First-principles data

| Formula | Space group | System | Theory | Average Mössbauer isomer shift (IS) referenced to ruthenium metal [mm/s] |
|---|---|---|---|---|
| VRuRh | P3m1 | Mössbauer signal from 99Ru nuclei | r2SCAN | -0.02 |
| Yb3BiRu4O14 | R-3m | 99Ru Mössbauer spectrum | r2SCAN | -0.22 |
| Y5Ru4Ag | P4/mmm | Mössbauer signal from 99Ru nuclei | r2SCAN | -0.16 |